Computed values

When CdI2-type germanium ditelluride is calculated with r2SCAN+rVV10, the volume of the conventional unit cell is 85.17 Å³ and the number of formula units Z is 1.

When K2CdPbO4 (space group P2/m, no. 10) is calculated with HSE06, the cell volume V (Z = 1) is 123.1 Å³.